* Sr₂Bi₂Ti₂OF₂ in I4/mmm: r2SCAN meta-GGA (remark: may be too low, without LO-TO splitting) highest phonon frequency 506 cm-1
* Y₃O₃S in R-3: r2SCAN meta-GGA highest phonon frequency 555 cm-1, highest longitudinal phonon frequency at gamma 553 cm-1, mean phonon frequency 288 cm-1, Debye temperature of the mean phonon frequency 553 K, widest phonon gap 15 cm-1, zero point energy 53.6 meV/atom
* La₂Bi₂O₇ in Fd-3m: r2SCAN meta-GGA (remark: has imaginary modes; may be too low, without LO-TO splitting) highest phonon frequency 479 cm-1
* Mg₈Pt₄B in Fd-3m: r2SCAN meta-GGA highest phonon frequency 507 cm-1, mean phonon frequency 203 cm-1, Debye temperature of the mean phonon frequency 390 K, widest phonon gap 166 cm-1, zero point energy 37.8 meV/atom, isochoric specific heat at 298 K 0.298 J/(g K)
* manganese(II) hexacyanoosmate(II) in P-31m: r2SCAN meta-GGA highest phonon frequency 2152 cm-1, mean phonon frequency 555 cm-1, Debye temperature of the mean phonon frequency 1065 K, widest phonon gap 1422 cm-1, zero point energy 103.2 meV/atom, isochoric specific heat at 298 K 0.566 J/(g K)
* cadmium(II) telluride in P6₄22: r2SCAN+rVV10 highest phonon frequency 172 cm-1, highest longitudinal phonon frequency at gamma 168 cm-1, mean phonon frequency 96 cm-1, Debye temperature of the mean phonon frequency 184 K, widest phonon gap 0 cm-1, zero point energy 17.8 meV/atom; vs experimental value: CdTe (F-43m): Debye temperature 162.7 K (single crystal, from elastic constants); CdTe (cubic, F-43m): zone-centre LO phonon 169 cm⁻¹ (298 K, Raman scattering)
* Cs₃OCl in Pnma: r2SCAN+rVV10 highest phonon frequency 325 cm-1, highest longitudinal phonon frequency at gamma 325 cm-1, mean phonon frequency 100 cm-1, Debye temperature of the mean phonon frequency 191 K, widest phonon gap 0 cm-1, zero point energy 18.6 meV/atom
* Ag₂MnAsS₄ in I-4: r2SCAN meta-GGA (remark: has imaginary modes; may be too low, without LO-TO splitting) highest phonon frequency 306 cm-1
* BaCa3Se4 in P4/mmm: r2SCAN+rVV10 highest phonon frequency 270 cm-1, highest longitudinal phonon frequency at gamma 270 cm-1, mean phonon frequency 131 cm-1, Debye temperature of the mean phonon frequency 251 K, widest phonon gap 0 cm-1, zero point energy 24.4 meV/atom
* Sr2BiGaS5 in Cmc21: r2SCAN+rVV10 highest phonon frequency 393 cm-1, highest longitudinal phonon frequency at gamma 393 cm-1, mean phonon frequency 175 cm-1, Debye temperature of the mean phonon frequency 336 K, widest phonon gap 31 cm-1, zero point energy 32.6 meV/atom
* InMo₃Se₃ in P6₃/m: r2SCAN meta-GGA (remark: may be too low, without LO-TO splitting) highest phonon frequency 307 cm-1
* CuSb₃(PO₄)₆ in R3: r2SCAN meta-GGA highest phonon frequency 1250 cm-1, highest longitudinal phonon frequency at gamma 1249 cm-1, mean phonon frequency 511 cm-1, Debye temperature of the mean phonon frequency 980 K, widest phonon gap 289 cm-1, zero point energy 95.0 meV/atom
* CsSbS₂ in P2₁/c: r2SCAN+rVV10 highest phonon frequency 374 cm-1, highest longitudinal phonon frequency at gamma 374 cm-1, mean phonon frequency 139 cm-1, Debye temperature of the mean phonon frequency 266 K, widest phonon gap 30 cm-1, zero point energy 25.8 meV/atom
* AgScV₂O₇ in C2: r2SCAN meta-GGA highest phonon frequency 983 cm-1, highest longitudinal phonon frequency at gamma 971 cm-1, mean phonon frequency 370 cm-1, Debye temperature of the mean phonon frequency 710 K, widest phonon gap 157 cm-1, zero point energy 68.9 meV/atom
* MgNi3C in Pm-3m: r2SCAN meta-GGA highest phonon frequency 685 cm-1, mean phonon frequency 265 cm-1, Debye temperature of the mean phonon frequency 508 K, widest phonon gap 198 cm-1, zero point energy 49.2 meV/atom, isochoric specific heat at 298 K 0.496 J/(g K); vs experimental value: Debye temperature 280 K (cubic anti-perovskite)
* InSbS4 in P2/m: r2SCAN+rVV10 highest phonon frequency 358 cm-1, highest longitudinal phonon frequency at gamma 353 cm-1, mean phonon frequency 206 cm-1, Debye temperature of the mean phonon frequency 396 K, widest phonon gap 0 cm-1, zero point energy 38.4 meV/atom
* ordered In₀.₅Ga₀.₅S in I4/mcm: r2SCAN meta-GGA (remark: may be too low, without LO-TO splitting) highest phonon frequency 397 cm-1
* Ag2Ga2Te3Se in C2: r2SCAN+rVV10 highest phonon frequency 242 cm-1, highest longitudinal phonon frequency at gamma 242 cm-1, mean phonon frequency 122 cm-1, Debye temperature of the mean phonon frequency 234 K, widest phonon gap 34 cm-1, zero point energy 22.7 meV/atom
* CaIn₂SnO₆ in R3: r2SCAN meta-GGA highest phonon frequency 639 cm-1, highest longitudinal phonon frequency at gamma 633 cm-1, mean phonon frequency 335 cm-1, Debye temperature of the mean phonon frequency 642 K, widest phonon gap 17 cm-1, zero point energy 62.3 meV/atom
* zinc-blende GaN in F-43m: r2SCAN meta-GGA highest phonon frequency 735 cm-1, highest longitudinal phonon frequency at gamma 734 cm-1, mean phonon frequency 422 cm-1, Debye temperature of the mean phonon frequency 809 K, widest phonon gap 199 cm-1, zero point energy 78.5 meV/atom; vs experimental value: zone-centre LO phonon 742 cm⁻¹ (zincblende); GaN (P63mc): Debye temperature 600 K (298 K)
* Nb₄VS₈ in P6₃/mmc: r2SCAN meta-GGA highest phonon frequency 415 cm-1, mean phonon frequency 269 cm-1, Debye temperature of the mean phonon frequency 516 K, widest phonon gap 22 cm-1, zero point energy 50.0 meV/atom, isochoric specific heat at 298 K 0.411 J/(g K)
* copper iron diselenide in P-42m: r2SCAN meta-GGA highest phonon frequency 265 cm-1, highest longitudinal phonon frequency at gamma 265 cm-1, mean phonon frequency 154 cm-1, Debye temperature of the mean phonon frequency 295 K, widest phonon gap 38 cm-1, zero point energy 28.6 meV/atom
* UH₁₂C₈O₆ in P-1: r2SCAN+rVV10 highest phonon frequency 3096 cm-1, highest longitudinal phonon frequency at gamma 3096 cm-1, mean phonon frequency 1108 cm-1, Debye temperature of the mean phonon frequency 2126 K, widest phonon gap 1409 cm-1, zero point energy 206.1 meV/atom
* Cu₃VTe₂S₂ in Cmm2: r2SCAN meta-GGA highest phonon frequency 443 cm-1, highest longitudinal phonon frequency at gamma 439 cm-1, mean phonon frequency 189 cm-1, Debye temperature of the mean phonon frequency 363 K, widest phonon gap 85 cm-1, zero point energy 35.2 meV/atom